Calculated properties

Compound, Space group, Theory, Result
orthorhombic Ca4AsPF2, Pmm2, MS0, conventional cell volume 177.4 Å³; number of atoms in the cell 8
antiperovskite CuCo3N, -, OFR2, conventional cell volume (5 atoms) 50.80 Å³; volume per atom 10.16 Å³